We ran r²SCAN+rVV10 on Nd4BI3Cl2 (C2/m) (remark: 4f levels left out) and found that its energy above hull is 11 meV/atom, its states at Fermi level is 0.39 per eV per atom, its unenhanced Sommerfeld coefficient is 9.2 mJ/(mol K²), its density is 5.26 g/cm³ and its formation energy with spin-orbit coupling is -1.569 eV/atom.
When MgYLa3 (C2/m) is calculated with r2SCAN, the energy above hull is 28 meV/atom, the cohesive energy is 3.56 eV/atom, the states at Fermi level is 0.86 per eV per atom, the unenhanced Sommerfeld coefficient is 10.20 mJ/(mol K²) and the density is 5.11 g/cm³.
When Al23V4 (P6_3/mmc) is calculated with r2SCAN, the energy above hull is 21 meV/atom, the cohesive energy is 3.93 eV/atom, the states at Fermi level is 0.40 per eV per atom, the unenhanced Sommerfeld coefficient is 25.4 mJ/(mol K²) and the density is 3.22 g/cm³. Measurements on it find a density of 3.134 g/cm³ (X-ray).
When GaNiBa2 (R3m) is calculated with r²SCAN+rVV10, the energy above hull is 44 meV/atom, the cohesive energy is 3.34 eV/atom, the states at Fermi level is 0.86 per eV per atom, the unenhanced Sommerfeld coefficient is 8.08 mJ/(mol K²) and the density is 4.77 g/cm³.
When Mn5MoV6 (Immm) is calculated with r2SCAN, the energy above hull is 15 meV/atom, the cohesive energy is 4.34 eV/atom, the states at Fermi level is 0.48 per eV per atom, the unenhanced Sommerfeld coefficient is 13.6 mJ/(mol K²) and the density is 7.00 g/cm³.
We ran r2SCAN on BeCuScP2 (P3m1) and found that its energy above hull is 0.0 meV/atom, its cohesive energy is 4.55 eV/atom, its states at Fermi level is 0.05 per eV per atom, its unenhanced Sommerfeld coefficient is 0.60 mJ/(mol K²) and its density is 3.99 g/cm³.
When AlZn2Ag (Pmm2) is calculated with r2SCAN, the energy above hull is 43 meV/atom, the cohesive energy is 2.34 eV/atom, the states at Fermi level is 0.25 per eV per atom, the unenhanced Sommerfeld coefficient is 2.36 mJ/(mol K²) and the density is 7.19 g/cm³.
We ran r2SCAN on Cu2Ni9Co (P4/mmm) and found that its energy above hull is 38 meV/atom, its cohesive energy is 4.50 eV/atom, its states at Fermi level is 0.87 per eV per atom, its unenhanced Sommerfeld coefficient is 24.7 mJ/(mol K²) and its density is 9.28 g/cm³.
When GaFe6Ti (P4/mmm) is calculated with r2SCAN, the energy above hull is 67 meV/atom, the cohesive energy is 4.52 eV/atom, the states at Fermi level is 0.43 per eV per atom, the unenhanced Sommerfeld coefficient is 8.16 mJ/(mol K²) and the density is 7.60 g/cm³.
We ran r2SCAN on LaBC (P2_12_12_1) and found that its energy above hull is 0.0 meV/atom, its cohesive energy is 6.40 eV/atom, its states at Fermi level is 0.31 per eV per atom, its unenhanced Sommerfeld coefficient is 2.19 mJ/(mol K²) and its density is 5.71 g/cm³.
We ran r2SCAN on PdFe3P4 (Pm) and found that its energy above hull is 107 meV/atom, its cohesive energy is 4.31 eV/atom, its states at Fermi level is 0.17 per eV per atom, its unenhanced Sommerfeld coefficient is 3.20 mJ/(mol K²) and its density is 6.81 g/cm³.
When La2CaSrSe4 (P2/m) is calculated with r²SCAN+rVV10, the energy above hull is 56 meV/atom, the cohesive energy is 5.19 eV/atom, the states at Fermi level is 0.43 per eV per atom, the unenhanced Sommerfeld coefficient is 8.16 mJ/(mol K²) and the density is 5.36 g/cm³.